DFT results

ErGa3 [Pm-3m] | DFT (r2SCAN) | elastic constant (C11) 131 GPa | elastic constant (C12) 49.4 GPa | elastic constant (C44) 41.0 GPa
Hf2FeSb [P2_1/m] | DFT (r2SCAN) | elastic constant (C46) 14.0 GPa